CaB12 [Fm-3m]
functional: r2SCAN
bulk modulus: 206 GPa

KBa2Ni2F9 [R3m]
functional: r2SCAN+U
effective mass of electrons: 9.60 m₀

SrCaCo4Ga4 [F222], 1 + 1 superlattice
functional: MACE-MPA-0 (machine-learned potential)
average volume per atom: 18.2 A^3/atom

Li5MnO4 [P-1]
functional: r2SCAN+U
largest sphere-integrated spin magnetic moment: 3.32 μ_B